First-principles data

Crystal; Space group; System; Method; Remark; Result
HgMg2Se6Zn3; P3m1; -; r²SCAN+rVV10; -; V/N 24.6 Å³ per atom
GaAl3O6; R3; (11-20) surface; DFT-r2SCAN; a learned potential puts a cut that couldn't be used 0.50 J/m² lower; "surface ionization potential (semilocal DFT) 8.64 eV; surface electron affinity χ from a semilocal functional 2.87 eV"
alpha-quartz SiO2; P3221; Zr on Si's site next to interstitial F; PBE0; "Zr_Si–F_i(+1) can rearrange into a lower defect; Zr_Si–F_i can rearrange into a lower defect; the host may rearrange around Zr_Si–F_i(+1); F_i(+1) can rearrange into a lower defect; F_i can rearrange into a lower defect"; binding energy E_b ((Zr_Si-F_i)^{+} from Zr_Si^{0} + F_i^{+}, > 0 is attractive) 0.83 eV
BaMnP; P4/nmm; -; r²SCAN+rVV10; -; "elastic stiffness constant C11 91.3 GPa; elastic stiffness constant C12 9.7 GPa; elastic stiffness constant C13 16.2 GPa; elastic stiffness constant C33 45.1 GPa; elastic stiffness constant C44 11.2 GPa; elastic stiffness constant C66 30.8 GPa"
TlUCl4; C2/c; -; r²SCAN+U; -; "distance between the nearest uranium and chlorine atoms 2.86 Å; distance between the nearest thallium and chlorine atoms 3.26 Å"
Ta/AlN(10-10) Schottky junction; -; -; r²SCAN with HSE06 band edges; this method failed its lab check; "electron Schottky barrier 2.46 eV; hole Schottky barrier 3.15 eV"
Cr3C(010) on an Ag4SiO4(110) substrate; -; -; r²SCAN+rVV10; this method failed a lab check: work of separation; interfacial work of separation 3.50 J/m²
BeCu2GeS4; I-4; (001) biaxial strain, ε = -1.5%; DFT-HSE06; -; "onset energy of strong light absorption (abs. coeff. 10/μm) 3.145 eV; reflectance (589 nm) 20.61 %; n at 589 nm 2.663; extinction coefficient k at 589 nm 0.000; n at 193 nm 2.970; extinction coefficient k at 193 nm 1.258"
C2H8N8O6Sr; C2/c; -; r²SCAN+rVV10 shifted to the HSE06 gap; -; "n(0) 1.70; high-frequency dielectric constant 2.91; n at 589 nm 1.74; static electronic birefringence 0.231; 589 nm birefringence 0.257; V-number 25"
Ba2Pd4Sb3Sc; P-4m2; -; DFT-r2SCAN; -; "imaginary dielectric function ε_2 (interband only) at 3 eV 8.5; imaginary dielectric function ε_2 (interband only) at 5 eV 6.9"
CoRhAs; Pnma; -; DFT-r2SCAN; -; "elastic stiffness constant C44 71.4 GPa; elastic stiffness constant C55 47.3 GPa; elastic stiffness constant C66 82.3 GPa"
Li4UF8; Pnma; -; r²SCAN+U; -; compression modulus 60 GPa
Cu2GaInTe4; I-42m; -; r²SCAN+rVV10; -; "root-mean-square displacement of Cu along one axis at 298 K 0.131 Å; root-mean-square displacement of In along one axis at 298 K 0.116 Å; root-mean-square displacement of Ga along one axis at 298 K 0.110 Å; root-mean-square displacement of Te along one axis at 298 K 0.106 Å"
(11-20)-oriented CaNi3Sr surface; P3m1; 4.0 Å thick layer; DFT-r2SCAN; -; surface energy 1.04 J/m²
Ge3Hf3Zr2; P6_3/mcm; -; DFT-r2SCAN; -; "dip position in the reflection spectrum 720 nm; reflectivity at the dip wavelength 49 %"
Ir3Te8; R-3; -; optB88-vdW; -; calculated E_gap 0.00 eV